First-principles data

When Ba2GaSi3 (Fmmm) is calculated with r²SCAN, the density is 4.61 g/cm³.